First-principles data

CrMo2Pd6Zn3 (Cmmm) was studied in DFT-PBEsol (remark: not the ground state), where its net magnetic moment equals 3.04 μB/formula unit.